According to r2SCAN, tetragonal Ga4GeSb2Se (space group I-42m) has a band gap's slope at 300 K of -0.31 meV/K, a band gap's zero point shift of -43 meV, a band gap's shift at 300 K of -109 meV, a band gap's change from 0 to 300 K of -66 meV and a mean electronic permittivity of 14.40.

According to r2SCAN, layered lithium niobite has a band gap's slope at 300 K of -0.49 meV/K, a band gap's zero point shift of -266 meV, a band gap's shift at 300 K of -342 meV, a band gap's change from 0 to 300 K of -76 meV and a mean electronic permittivity of 8.30.

According to r2SCAN, orthorhombic Zr3O3N2 (space group Cmcm) has a band gap's slope at 300 K of -0.33 meV/K, a band gap's zero point shift of -383 meV, a band gap's shift at 300 K of -427 meV, a band gap's change from 0 to 300 K of -44 meV and a mean electronic permittivity of 5.40.

At the r2SCAN level, orthorhombic ZnSiAsP (space group I2_12_12_1) shows a band gap's slope at 300 K of -0.27 meV/K, a band gap's zero point shift of -57 meV, a band gap's shift at 300 K of -110 meV, a band gap's change from 0 to 300 K of -53 meV and a mean electronic permittivity of 10.20.